Calculated properties

PBEsol predicts that GeV$_5$C$_5$Sn in No. 25 has a conventional cell volume (12 atoms) of 160.3 Å³ and a volume per atom of 13.36 Å³.
r2SCAN gives the calcium tin ruthenium oxide CaSnRuO$_6$ in No. 163 a conventional cell volume (Z = 2) of 236.0 Å³ and a volume per atom of 13.11 Å³.